Computed values

WSi₂ (110) [I4/mmm] on TeO₂ (110) [P4₁2₁2] by r²SCAN+rVV10 (remark: this method failed a lab check: work of separation) → work of separation 1.24 J/m^2
CuInZrSe₃ (Cmcm, no. 63), Mg dopant on a Cu site by HSE06 → transition level ε(0/+) measured from the VBM 0.79 eV, transition level ε(0/+) measured down from the CBM 0.00 eV
CuZn₅ (Amm2, no. 38) by r²SCAN → mean Bader charge on copper atoms -0.17 e, mean Bader charge on zinc atoms 0.03 e
SnMgSe2 (Pmmn) by vdW-DF2 → atomic volume 32.4 Å³ per atom
Cs2PdBi2 (Cmcm) by HSE06 → calculated band gap 1.02 eV
YScSe₃ (Pnma, no. 62), no spin by r²SCAN+rVV10 → calculated band gap 1.62 eV
HfTi₄As₃ (Pnma, no. 62) by r²SCAN → formation energy per atom -0.98 eV/atom
Y3ScP4 (R3m) by r²SCAN → atomic volume 23.8 Å³ per atom
CaPtSn₂ (P2₁/m, no. 11) by r²SCAN → number of electrons in occupied 5d states per Pt atom 9.1, mean energy of the filled platinum 5d states measured from the Fermi level -3.66 eV, number of electrons in occupied 5s states per Sn atom 1.5, mean energy of the filled tin 5s states measured from the Fermi level -7.67 eV, number of electrons in occupied 5p states per Sn atom 3.0, mean energy of the filled tin 5p states measured from the Fermi level -3.07 eV
La2Ir2Al (C2/c) by r²SCAN → reflectance dip wavelength 540 nm, reflectivity at the dip wavelength 47 %
NiSbAsO₆ (P3̄1c, no. 163), at 600 K by r²SCAN+U → κph ∥ a 6.7 W/(m K), b-axis lattice thermal conductivity 6.7 W/(m K), κ_lat (c axis) 4.5 W/(m K)
Hf₃V₂O₈ (P2/c, no. 13) by HSE06 → calculated direct band gap 2.75 eV, mass per unit volume 8.28 g/cm3, energy relative to competing phases 59 meV per atom
Li2MnH4 (Cmmm) by HSE06 → calculated band gap 1.92 eV
MnCr₂VO₈ (Cmmm, no. 65) by r²SCAN+U → worst-axis resistivity scaling figure of merit ρ0 × λ 56.8 ×10⁻¹⁶ Ω m², degree of transport spin polarisation 100 %
Cs6AlSb3 (P21/m) by r²SCAN+rVV10 → F_vib including zero-point energy at 50 K 12 meV per atom, F_vib including zero-point energy at 100 K 0.0 meV per atom, F_vib including zero-point energy at 200 K -39 meV per atom, F_vib including zero-point energy at 298 K -89 meV per atom, F_vib including zero-point energy at 600 K -290 meV per atom, F_vib including zero-point energy at 1000 K -615 meV per atom
Ba₂Ta₂O₇ (Cmcm, no. 63), Cs dopant on a Ba site (12-fold site), 1 in 8 by r²SCAN+D3(BJ) → total magnetic moment per cell 0.993 Bohr magnetons, largest atomic spin magnetic moment 0.062 Bohr magnetons
Ni2NbGa (P63/mmc), (10-11) surface by r²SCAN → surface energy 2.52 J/m^2
Sc₂Te₅O₁₃ (P1̄, no. 2) by r²SCAN+rVV10 → average phonon frequency of the Sc atoms 264 cm-1, average phonon frequency of the Te atoms 185 cm-1, average phonon frequency of the O atoms 416 cm-1
Pd(IO₃)₂ (Pbca, no. 61) by r²SCAN+rVV10 shifted to the HSE06 gap → absorption threshold for vertical transitions at α = 1 μm⁻¹ 3.06 eV, calculated absorption onset relative to the band gap 0.21 eV, absorption threshold for vertical transitions at α = 10 μm⁻¹ 3.75 eV, direct optical absorption coefficient α at λ = 589 nm 0.00 per μm, ideal solar cell efficiency for a 0.5 μm thick absorber with direct absorption only 3.7 %
BaMnSe2 (P21/c), at 300 K by r²SCAN+rVV10 → lattice contribution to the thermal conductivity along a within one grain of size 100 nm 0.90 W/(m K), κL along b in a single 100 nm grain 1.3 W/(m K), phonon thermal conductivity in the c direction inside one 100 nm grain 1.3 W/(m K)
ordered SrMgGe₀.₅Si₀.₅ (P6̄m2, no. 187) by r²SCAN with spin–orbit coupling → SOC-corrected r2SCAN band gap 0.15 eV
KNbO₃/CaTiO₃ on SrTiO₃(001) by a dielectric-dependent hybrid with spin–orbit coupling (remark: this method failed a lab check: barrier for electrons) → conduction band offset ΔEc (positive if lower in KNbO₃) 0.809 eV
Mg7Bi5 (C2/m) by r²SCAN+rVV10 → DOS at EF 0.13 per eV per atom
ordered Ba₀.₂₅Sr₀.₇₅ZrO₃ (Pm, no. 6), hole-type charge carriers by r²SCAN with spin–orbit coupling → Seebeck coefficient at 900 K and a carrier concentration of 1e+18 cm⁻³ 881 μV K⁻¹, Seebeck coefficient at 900 K and a carrier concentration of 1e+19 cm⁻³ 683 μV K⁻¹, Seebeck coefficient at 900 K and a carrier concentration of 1e+20 cm⁻³ 485 μV K⁻¹, Seebeck coefficient at 900 K and a carrier concentration of 1e+21 cm⁻³ 287 μV K⁻¹